crystal, symmetry, functional, remark, conventional cell volume (16 atoms) [Å³]
NaAsS2, P21/c, RPBE, it relaxed far from the starting structure, 439.4